Computed values

compound & space group & case & theory & result \\
\hline
BaBe$_{2}$As$_{2}$ & P$\bar{3}$m1 & - & r2SCAN meta-GGA & magnetization M 0.00 μB/atom \\
BaSF & C2/m & holes & HSE06 + spin-orbit coupling & peak τ-scaled power factor σS²/τ at 300 K 19 ×10¹⁰ W/(m K² s); peak τ-scaled power factor σS²/τ at 600 K 26 ×10¹⁰ W/(m K² s); peak τ-scaled power factor σS²/τ at 900 K 27 ×10¹⁰ W/(m K² s) \\
Ni4PtZn5 & P4/mmm & - & r2SCAN meta-GGA & E$_{f}$ -0.32 eV per atom \\
Rb$_{4}$NaTl$_{3}$I$_{8}$ & R$\bar{3}$m & - & r²SCAN+rVV10 & EFG V$_{zz}$ (Na) 0.07 ×10²¹ V/m²; (V$_{xx}$ − V$_{yy}$)/V$_{zz}$ at the Na site 0.00; Na NQCC (absolute value) 0.177 MHz; highest nuclear quadrupole resonance frequency of sodium 0.088 MHz; EFG V$_{zz}$ (Tl) 1.90 ×10²¹ V/m²; (V$_{xx}$ − V$_{yy}$)/V$_{zz}$ at the Tl site 0.69 \\